Computed values

r2SCAN+rVV10 run on trigonal tungsten molybdenum oxide WMo2O8 in P-3m1, no. 164 finished: unit cell volume (Z = 1) = 165.7 Å³, volume per atom = 15.06 Å³
PET-MAD-S 1.6 (machine-learned potential) run on orthorhombic Rb2PdSSe in Imm2, no. 44 finished: unit cell volume (10 atoms) = 278.5 Å³, volume per atom = 27.85 Å³
r2SCAN+rVV10 run on Pd2VTe6 in Pnnm finished: unit cell volume (18 atoms) = 450.0 Å³
r2SCAN+rVV10 run on rhombohedral calcium silver iodide Ca2Ag2I in R-3m, no. 166 finished: unit cell volume (hexagonal axes, 15 atoms) = 444.1 Å³
rev-vdW-DF2 run on orthorhombic lead monoselenide (PbSe) in Cmcm, no. 63 finished: unit cell volume = 230.2 Å³, number of atoms in the cell = 8
HSE12s run on In7Zn2 in P-31m finished: unit cell volume (9 atoms) = 220.0 Å³
AM05 run on tetragonal indium gallium aluminum phosphide InGaAl2P4 in P-4m2, no. 115 finished: unit cell volume = 174.9 Å³, number of formula units Z = 1
rVV10 run on trigonal Zr2PtS4Se2 in P3m1, no. 156 finished: unit cell volume (9 atoms) = 205.5 Å³